hexagonal Sc7P3 (P63mc, No. 186) was studied in r2SCAN meta-GGA, where its Drude plasma frequency equals 1.16 eV, its rms band velocity at the Fermi level equals 1.35 ×10⁵ m/s, its ρλ equals 54.3 ×10⁻¹⁶ Ω m², its lowest free-carrier plasma energy equals 0.88 eV, its ħω_p (max) equals 1.59 eV and its ρ × λ (best axis) equals 30.9 ×10⁻¹⁶ Ω m². Mg2InSn2 (P4/mbm) was studied in r2SCAN meta-GGA, where its Drude plasma frequency equals 5.89 eV, its rms band velocity at the Fermi level equals 9.72 ×10⁵ m/s, its ρλ equals 14.8 ×10⁻¹⁶ Ω m², its lowest free-carrier plasma energy equals 4.46 eV, its ħω_p (max) equals 8.01 eV and its ρ × λ (best axis) equals 8.79 ×10⁻¹⁶ Ω m². Within r²SCAN+rVV10, La4AsSeS2 (P2/m) is found to have a Drude plasma frequency of 3.85 eV, an rms band velocity at the Fermi level of 5.92 ×10⁵ m/s, a ρλ of 20.5 ×10⁻¹⁶ Ω m², a lowest free-carrier plasma energy of 3.62 eV, a ħω_p (max) of 3.97 eV and a ρ × λ (best axis) of 19.5 ×10⁻¹⁶ Ω m². Within r2SCAN meta-GGA, Ca6Pd2Sn (Immm) is found to have a Drude plasma frequency of 2.12 eV, an rms band velocity at the Fermi level of 3.49 ×10⁵ m/s, a ρλ of 42.9 ×10⁻¹⁶ Ω m², a lowest free-carrier plasma energy of 1.57 eV, a ħω_p (max) of 2.89 eV and a ρ × λ (best axis) of 27.1 ×10⁻¹⁶ Ω m². orthorhombic Au2Sb (Cmcm, No. 63) was studied in r2SCAN meta-GGA, where its Drude plasma frequency equals 6.70 eV, its rms band velocity at the Fermi level equals 9.54 ×10⁵ m/s, its ρλ equals 10.9 ×10⁻¹⁶ Ω m², its lowest free-carrier plasma energy equals 6.16 eV, its ħω_p (max) equals 7.06 eV and its ρ × λ (best axis) equals 9.60 ×10⁻¹⁶ Ω m². Ca3PdZn8 (R-3m) was studied in r2SCAN meta-GGA, where its Drude plasma frequency equals 4.45 eV, its rms band velocity at the Fermi level equals 5.67 ×10⁵ m/s, its ρλ equals 15.6 ×10⁻¹⁶ Ω m², its lowest free-carrier plasma energy equals 4.05 eV, its ħω_p (max) equals 4.64 eV and its ρ × λ (best axis) equals 14.8 ×10⁻¹⁶ Ω m². Within r2SCAN meta-GGA, orthorhombic GaZnAg4 (Pmm2, No. 25) is found to have a Drude plasma frequency of 7.28 eV, an rms band velocity at the Fermi level of 12.7 ×10⁵ m/s, a ρλ of 12.2 ×10⁻¹⁶ Ω m², a lowest free-carrier plasma energy of 6.48 eV, a ħω_p (max) of 7.89 eV and a ρ × λ (best axis) of 10.8 ×10⁻¹⁶ Ω m². Pd5Sn7 (C2) was studied in r2SCAN meta-GGA, where its Drude plasma frequency equals 4.47 eV, its rms band velocity at the Fermi level equals 7.10 ×10⁵ m/s, its ρλ equals 19.0 ×10⁻¹⁶ Ω m², its lowest free-carrier plasma energy equals 3.06 eV, its ħω_p (max) equals 5.91 eV and its ρ × λ (best axis) equals 11.5 ×10⁻¹⁶ Ω m². monoclinic GaZnAu3Cu (P21/m, No. 11) was studied in r2SCAN meta-GGA, where its Drude plasma frequency equals 6.22 eV, its rms band velocity at the Fermi level equals 9.96 ×10⁵ m/s, its ρλ equals 13.3 ×10⁻¹⁶ Ω m², its lowest free-carrier plasma energy equals 6.05 eV, its ħω_p (max) equals 6.44 eV and its ρ × λ (best axis) equals 12.8 ×10⁻¹⁶ Ω m². Within r2SCAN meta-GGA, rhombohedral Au4Y3Ca (R-3m, No. 166) is found to have a Drude plasma frequency of 4.94 eV, an rms band velocity at the Fermi level of 6.26 ×10⁵ m/s, a ρλ of 13.3 ×10⁻¹⁶ Ω m², a lowest free-carrier plasma energy of 4.64 eV, a ħω_p (max) of 5.09 eV and a ρ × λ (best axis) of 12.6 ×10⁻¹⁶ Ω m². orthorhombic Pt5Zr (Cmmm, No. 65) was studied in r2SCAN meta-GGA, where its Drude plasma frequency equals 4.56 eV, its rms band velocity at the Fermi level equals 4.45 ×10⁵ m/s, its ρλ equals 11.5 ×10⁻¹⁶ Ω m², its lowest free-carrier plasma energy equals 3.89 eV, its ħω_p (max) equals 4.93 eV and its ρ × λ (best axis) equals 9.93 ×10⁻¹⁶ Ω m². monoclinic Pt4Mg4Si3 (C2/c, No. 15) was studied in r2SCAN meta-GGA, where its Drude plasma frequency equals 2.85 eV, its rms band velocity at the Fermi level equals 5.13 ×10⁵ m/s, its ρλ equals 33.7 ×10⁻¹⁶ Ω m², its lowest free-carrier plasma energy equals 2.29 eV, its ħω_p (max) equals 3.68 eV and its ρ × λ (best axis) equals 21.4 ×10⁻¹⁶ Ω m². monoclinic Ir2Ca2Sb (C2/c, No. 15) was studied in r2SCAN meta-GGA, where its Drude plasma frequency equals 2.60 eV, its rms band velocity at the Fermi level equals 3.57 ×10⁵ m/s, its ρλ equals 29.4 ×10⁻¹⁶ Ω m², its lowest free-carrier plasma energy equals 1.65 eV, its ħω_p (max) equals 3.78 eV and its ρ × λ (best axis) equals 14.9 ×10⁻¹⁶ Ω m². Within r2SCAN meta-GGA, YMgAg (P-62m) is found to have a Drude plasma frequency of 3.86 eV, an rms band velocity at the Fermi level of 4.12 ×10⁵ m/s, a ρλ of 15.2 ×10⁻¹⁶ Ω m², a lowest free-carrier plasma energy of 3.34 eV, a ħω_p (max) of 4.72 eV and a ρ × λ (best axis) of 9.30 ×10⁻¹⁶ Ω m². Within r2SCAN meta-GGA, Ti2CSe (R3m) is found to have a Drude plasma frequency of 2.05 eV, an rms band velocity at the Fermi level of 3.53 ×10⁵ m/s, a ρλ of 42.8 ×10⁻¹⁶ Ω m², a lowest free-carrier plasma energy of 1.70 eV, a ħω_p (max) of 2.21 eV and a ρ × λ (best axis) of 37.2 ×10⁻¹⁶ Ω m². monoclinic Ga4Yb (C2/m, No. 12) was studied in r2SCAN meta-GGA, where its Drude plasma frequency equals 3.31 eV, its rms band velocity at the Fermi level equals 5.75 ×10⁵ m/s, its ρλ equals 28.1 ×10⁻¹⁶ Ω m², its lowest free-carrier plasma energy equals 2.31 eV, its ħω_p (max) equals 3.76 eV and its ρ × λ (best axis) equals 22.7 ×10⁻¹⁶ Ω m². orthorhombic PtPd5 (Cmmm, No. 65) was studied in r2SCAN meta-GGA, where its Drude plasma frequency equals 6.31 eV, its rms band velocity at the Fermi level equals 3.93 ×10⁵ m/s, its ρλ equals 6.15 ×10⁻¹⁶ Ω m², its lowest free-carrier plasma energy equals 6.25 eV, its ħω_p (max) equals 6.41 eV and its ρ × λ (best axis) equals 5.78 ×10⁻¹⁶ Ω m². tetragonal Au4Cu5Ni (P4/mmm, No. 123) was studied in r2SCAN meta-GGA, where its Drude plasma frequency equals 6.72 eV, its rms band velocity at the Fermi level equals 8.78 ×10⁵ m/s, its ρλ equals 9.95 ×10⁻¹⁶ Ω m², its lowest free-carrier plasma energy equals 6.56 eV, its ħω_p (max) equals 6.80 eV and its ρ × λ (best axis) equals 9.44 ×10⁻¹⁶ Ω m². Within r2SCAN meta-GGA, cubic Cu9S8 (Fm-3m, No. 225) is found to have a Drude plasma frequency of 3.13 eV, an rms band velocity at the Fermi level of 2.54 ×10⁵ m/s and a ρλ of 13.7 ×10⁻¹⁶ Ω m². Within r²SCAN+rVV10, monoclinic AgFeSb6 (C2/m, No. 12) is found to have a Drude plasma frequency of 2.26 eV, an rms band velocity at the Fermi level of 4.06 ×10⁵ m/s, a ρλ of 42.9 ×10⁻¹⁶ Ω m², a lowest free-carrier plasma energy of 2.16 eV, a ħω_p (max) of 2.42 eV and a ρ × λ (best axis) of 36.5 ×10⁻¹⁶ Ω m². Within r2SCAN meta-GGA, monoclinic PdNb2Si2 (C2/m, No. 12) is found to have a Drude plasma frequency of 2.19 eV, an rms band velocity at the Fermi level of 3.76 ×10⁵ m/s, a ρλ of 40.9 ×10⁻¹⁶ Ω m², a lowest free-carrier plasma energy of 1.85 eV, a ħω_p (max) of 2.52 eV and a ρ × λ (best axis) of 31.5 ×10⁻¹⁶ Ω m². ZrZnGe2 (P4/nmm) was studied in r2SCAN meta-GGA, where its Drude plasma frequency equals 2.71 eV, its rms band velocity at the Fermi level equals 6.23 ×10⁵ m/s, its ρλ equals 44.9 ×10⁻¹⁶ Ω m², its lowest free-carrier plasma energy equals 1.54 eV, its ħω_p (max) equals 3.13 eV and its ρ × λ (best axis) equals 34.9 ×10⁻¹⁶ Ω m². Within r2SCAN meta-GGA, tetragonal Ru3V2Mg (P4/mmm, No. 123) is found to have a Drude plasma frequency of 3.08 eV, an rms band velocity at the Fermi level of 3.40 ×10⁵ m/s, a ρλ of 23.4 ×10⁻¹⁶ Ω m², a lowest free-carrier plasma energy of 1.62 eV, a ħω_p (max) of 3.60 eV and a ρ × λ (best axis) of 16.7 ×10⁻¹⁶ Ω m². Within r2SCAN meta-GGA, tetragonal Cu3MnLa2Ge4 (P-4m2, No. 115) is found to have a Drude plasma frequency of 3.39 eV, an rms band velocity at the Fermi level of 5.69 ×10⁵ m/s, a ρλ of 26.7 ×10⁻¹⁶ Ω m², a lowest free-carrier plasma energy of 2.54 eV, a ħω_p (max) of 3.74 eV and a ρ × λ (best axis) of 22.0 ×10⁻¹⁶ Ω m². Zr8C2O (C2/m) was studied in r2SCAN meta-GGA, where its Drude plasma frequency equals 2.39 eV, its rms band velocity at the Fermi level equals 2.96 ×10⁵ m/s, its ρλ equals 26.9 ×10⁻¹⁶ Ω m², its lowest free-carrier plasma energy equals 1.98 eV, its ħω_p (max) equals 2.69 eV and its ρ × λ (best axis) equals 22.7 ×10⁻¹⁶ Ω m². Ba2Cu3P4 (Ibam) was studied in r2SCAN meta-GGA, where its Drude plasma frequency equals 2.91 eV, its rms band velocity at the Fermi level equals 4.83 ×10⁵ m/s, its ρλ equals 29.5 ×10⁻¹⁶ Ω m², its lowest free-carrier plasma energy equals 2.34 eV, its ħω_p (max) equals 3.35 eV and its ρ × λ (best axis) equals 23.6 ×10⁻¹⁶ Ω m². Ti3FeAs2 (P-4m2) was studied in r2SCAN meta-GGA, where its Drude plasma frequency equals 2.11 eV, its rms band velocity at the Fermi level equals 1.94 ×10⁵ m/s, its ρλ equals 23.6 ×10⁻¹⁶ Ω m², its lowest free-carrier plasma energy equals 1.94 eV, its ħω_p (max) equals 2.19 eV and its ρ × λ (best axis) equals 21.9 ×10⁻¹⁶ Ω m². Within r²SCAN+rVV10, monoclinic AuHgTlTe2 (P2/c, No. 13) is found to have a Drude plasma frequency of 0.51 eV, an rms band velocity at the Fermi level of 3.24 ×10⁵ m/s, a ρλ of 714 ×10⁻¹⁶ Ω m², a lowest free-carrier plasma energy of 0.49 eV, a ħω_p (max) of 0.54 eV and a ρ × λ (best axis) of 661 ×10⁻¹⁶ Ω m². monoclinic Mo3Zr2Ge4 (P21/c, No. 14) was studied in r2SCAN meta-GGA, where its Drude plasma frequency equals 2.74 eV, its rms band velocity at the Fermi level equals 2.74 ×10⁵ m/s, its ρλ equals 19.1 ×10⁻¹⁶ Ω m², its lowest free-carrier plasma energy equals 2.47 eV, its ħω_p (max) equals 2.95 eV and its ρ × λ (best axis) equals 17.0 ×10⁻¹⁶ Ω m². Within r2SCAN meta-GGA, WRu3Ga2 (P4/mmm) is found to have a Drude plasma frequency of 4.99 eV, an rms band velocity at the Fermi level of 4.71 ×10⁵ m/s, a ρλ of 10.5 ×10⁻¹⁶ Ω m², a lowest free-carrier plasma energy of 2.91 eV, a ħω_p (max) of 5.75 eV and a ρ × λ (best axis) of 7.82 ×10⁻¹⁶ Ω m². MnNi6Pt5 (Cmmm) was studied in r2SCAN meta-GGA, where its Drude plasma frequency equals 5.46 eV, its rms band velocity at the Fermi level equals 3.77 ×10⁵ m/s, its ρλ equals 8.43 ×10⁻¹⁶ Ω m², its lowest free-carrier plasma energy equals 4.93 eV, its ħω_p (max) equals 5.73 eV and its ρ × λ (best axis) equals 7.70 ×10⁻¹⁶ Ω m². Pd8SnTe2 (C2/m) was studied in r2SCAN meta-GGA, where its Drude plasma frequency equals 3.67 eV, its rms band velocity at the Fermi level equals 4.98 ×10⁵ m/s, its ρλ equals 19.8 ×10⁻¹⁶ Ω m², its lowest free-carrier plasma energy equals 2.88 eV, its ħω_p (max) equals 4.36 eV and its ρ × λ (best axis) equals 14.8 ×10⁻¹⁶ Ω m².